DFT results

[hybrid DFT (HSE06)] In3Ga2N5 (space group R3m), S_{N} (site 3 of 5), 20% S doping (remark: doubtful): total magnetization of the cell = 0.000 μB, largest atomic spin magnetic moment = 0.000 μB
[DFT (r2SCAN)] KFeAgF6 (space group C2), neutral F vacancy (site 2 of 3), 27-atom cell: total magnetization of the cell = 13 μB, largest atomic spin magnetic moment = 4.085 μB
[DFT-PBEsol] BaCoSe2O8 (space group R-3), V_{O}^{×} (4-fold site), 36-atom supercell: total magnetization of the cell = 9 μB, largest atomic spin magnetic moment = 2.518 μB
[DFT (r2SCAN)] ScAl2N3 (space group I-4m2), Sn substituting for Al, 1 in 10 (remark: doubtful): total magnetization of the cell = 0.407 μB, largest atomic spin magnetic moment = 0.023 μB